Simulation summary

| crystal | symmetry | case | method | energy of cleavage [J/m²] |
|---|---|---|---|---|
| AsSe2 | No. 12 | two-dimensional crystal, 1-layer | MACE-MPA-0+D3(BJ) (machine-learned potential) | 0.3 |
| HPbOI | C2/m | sheet, 2 layers | rVV10 | 0.5 |
| zirconium diselenide | No. 186 | two-dimensional crystal, thickness of 4 layers | LDA | 0.2 |
| titanium monotelluride | No. 129 | two-dimensional crystal, thickness of 4 layers | r2SCAN+D3(BJ) | 0.7 |
| Tl4ZrSe4 | C2/m | sheet, 2 layers | r2SCAN+rVV10 | 0.5 |
| PtPdTe3Se | No. 156 | two-dimensional crystal, thickness of 3 layers | r2SCAN+D3(BJ) | 0.8 |
| SrBi2O4 | No. 166 | two-dimensional crystal, thickness of 2 layers | SevenNet-l3i5+D3(BJ) (machine-learned potential) | 0.4 |
| SbSe2 | C2/m | sheet, 2 layers | r2SCAN+D3(BJ) | 0.4 |